Simulation summary

## C2H3InO5 (space group I-42d)
r²SCAN and r²SCAN+rVV10 results
electronic permittivity: 2.64
ionic permittivity: 3.02
refractive index: 1.63
birefringence: 0.038
reflectance below the gap: 0.057
electronic polarisability: 9.82 Å³ per formula unit